Calculated properties

When KO₄TaTl₂ (No. 8) is calculated with r2SCAN meta-GGA, the minimum distance from K to its nearest neighbors is 2.632 Å and the maximum first-shell bond length around potassium is 2.747 Å.